First-principles data

formula, symmetry, method, volume of the conventional unit cell (Z = 2) [Å³]
tetragonal Sc2O2Te, I4/mmm, DFT-r2SCAN, 163.2